[r2SCAN] AgCu2F8 (space group I222): volume of the conventional unit cell (Z = 2) = 285.1 Å³